DFT results

Sc3SnS6 (R-3) / DFT-r2SCAN / highest lattice vibrational frequency: 388 cm^-1 / frequency of the uppermost LO branch as q → 0: 388 cm^-1 / phonon band centre: 210 cm^-1 / TD derived from the average phonon frequency: 404 K / width of the widest forbidden frequency range between phonon bands: 0 cm^-1 / vibrational energy at 0 K: 39.1 meV atom⁻¹
RuOs3O8 (Immm), double counting: following, bands: r2scan, kelvin: 600 / r2SCAN+DMFT at 600 K, paramagnetic / band gap of the paramagnetic state from DMFT: 0.0 eV / mass renormalisation factor within DMFT: 1.04 / Sommerfeld constant per formula unit calculated within DMFT: 17.5 mJ/(mol K²) / maximum single-axis long-lived local moment of the paramagnetic phase from DMFT: 0.14 μ_B / largest DMFT instantaneous local moment m_inst along the spin quantisation axis: 1.28 μ_B
Zr2PtS6 (P-3m1), +1% uniaxial strain along [1-100] / rVV10 / wavenumber of the lowest-lying optical phonon at the Brillouin zone centre (negative if imaginary): 27.02 cm^-1
Mn2Na3AsO6 (C2/m), at the lattice parameters of Na3Mn2SbO6 / DFT-PBEsol (remark: doubtful: the gap is so narrow that the bands may be crossed or inverted) / computed energy gap: 0.07 eV